| crystal | space group | theory | remark | result |
|---|---|---|---|---|
| La2ZnGe (lanthanum zinc germanide) | Fm-3m | DFT-HSE06 | - | unit cell volume 421.2 Å³; number of atoms in the cell 16 |
| Ca5VO6 (calcium vanadium oxide) | C2/m | DFT-PBEsol | not the ground state | cell volume V (Z = 2) 304.5 Å³ |